DFT results

Within r²SCAN, PtNa2O2 in Immm is found to have a unit-cell volume of 135.2 Å³ and a number of formula units Z of 2.
Within MS-B86bl, ReBa2H7 in Cm is found to have a unit cell volume of 294.0 Å³ and a number of atoms in the cell of 20.
PbSb2O6-type SrSb2O6 in P-31m was studied in PBEsol, where its volume of the unit cell equals 130.6 Å³, its number of formula units Z equals 1 and its volume per atom equals 14.52 Å³.
hausmannite (Mn3O4) was studied in r²SCAN (remark: not the ground state), where its unit cell volume equals 316.4 Å³ and its number of formula units Z equals 4.